First-principles data

DFT (r2SCAN) predicts that non-crystalline SiO2–B2O3 (85.1 mol% SiO2, 14.9 mol% B2O3) (remark: a learned potential made the glass) has a low-frequency dielectric constant of 3.732.
r2SCAN+rVV10 predicts that non-crystalline Te40Se36Ge24 (remark: a learned potential made the glass) has an εs of 19.3.
DFT (r2SCAN) predicts that non-crystalline Ta2O5–BaO (60 mol% Ta2O5, 40 mol% BaO) (remark: a learned potential made the glass) has a low-frequency dielectric constant of 16.529.
DFT (r2SCAN) gives non-crystalline HfO2–Al2O3–ZrO2 (60 mol% HfO2, 25 mol% Al2O3, 15 mol% ZrO2) (remark: a learned potential made the glass) a low-frequency dielectric constant of 15.969.
DFT (r2SCAN) predicts that non-crystalline Ta2O5-SiO2 (molar ratio 73.9:26.1) (remark: a learned potential made the glass) has a low-frequency dielectric constant of 16.558.
DFT (r2SCAN) gives non-crystalline Hf0.59Si0.41O1.15N0.57 (remark: a learned potential made the glass) a low-frequency dielectric constant of 14.385.
DFT (r2SCAN) predicts that non-crystalline Ta2O5–HfO2 (37.9 mol% Ta2O5, 62.1 mol% HfO2) (remark: a learned potential made the glass) has a low-frequency dielectric constant of 18.564.
DFT (r2SCAN) predicts that non-crystalline Ge49Se22Te22Sb7 (remark: a learned potential made the glass) has a low-frequency dielectric constant of 23.840.